DFT results

PBE0 predicts that monoclinic CaAl2O4 (space group P2_1/m, no. 11) has a unit cell volume of 144.3 Å³, a number of atoms in the cell of 14 and a volume per atom of 10.31 Å³.
DFT (r2SCAN) predicts that Hf3Au2BeAl3 (space group P-62m) has a cell volume of 154.8 Å³ and a number of atoms in the cell of 9.
DFT (r2SCAN) gives MgRh2In2 (space group P4/mbm) a cell volume of 178.6 Å³ and a number of formula units Z of 2.
r2SCAN+rVV10 predicts that hexagonal CdCl2 (space group P6_3mc, no. 186) has a unit cell volume of 148.0 Å³, a number of atoms in the cell of 6 and a volume per atom of 24.66 Å³.
MACE-MPA-0 (machine-learned potential) gives orthorhombic Si2CGe (space group Fmm2, no. 42) a unit cell volume of 259.9 Å³ and a number of atoms in the cell of 16.
revPBE predicts that RbAuO2 (space group Cmcm) has a unit cell volume (16 atoms) of 395.3 Å³.
DFT (PBEsol) gives RbTlS2 (space group P-6m2) a unit-cell volume of 122.8 Å³ and a number of atoms in the cell of 4.
DFT (r2SCAN) gives NiPd8In3 (space group Fmmm) a unit cell volume (48 atoms) of 752.6 Å³.
hybrid DFT (HSE06) gives triclinic K3Cu3As2S6 (space group P-1, no. 2) a unit cell volume of 389.3 Å³, a number of formula units Z of 1 and a volume per atom of 27.81 Å³.
DFT (PBEsol) gives monoclinic VAg4 (space group C2/m, no. 12) a volume of the conventional unit cell of 162.8 Å³ and a number of formula units Z of 2.
PW91 gives trigonal InGaAs2 (space group P3m1, no. 156) a unit cell volume of 106.5 Å³ and a number of formula units Z of 1.
r2SCAN+rVV10 predicts that orthorhombic TlAgThSe3 (space group Cmcm, no. 63) has a conventional cell volume (24 atoms) of 667.0 Å³.